Simulation summary

Task: estimate the HSE result for K7Fe5S10 (space group C2/c).
Answer: theoretical smallest direct gap 2.34 eV